Within r2SCAN meta-GGA, Y2Sc3Si4 (space group P21/c) is found to have a C11 of 168 GPa, a C12 of 61.3 GPa, a C13 of 53.9 GPa, a C22 of 170 GPa, a C23 of 48.3 GPa and a C33 of 175 GPa.
Within r2SCAN+rVV10, VH2(111) on top of V2AlC(0001) is found to have an ideal work of separation of 4.68 J/m², a shortest nearest-neighbour distance across the interface of 1.74 angstrom and a contact potential of -0.32 eV.
Hf2Rh3Pd3 (space group Pmmm, No. 47) was studied in r2SCAN meta-GGA, where its shortest Hf–Rh bond length equals 2.75 angstrom, its first-neighbor distance r(Pd–Pd) equals 2.77 angstrom and its shortest Rh–Pd bond length equals 2.77 angstrom.
Co2Ta9S6 (space group P-62m) was studied in r2SCAN meta-GGA, where its C11 equals 198 GPa, its C12 equals 100 GPa, its C13 equals 104 GPa, its C33 equals 238 GPa and its C44 equals 74.2 GPa.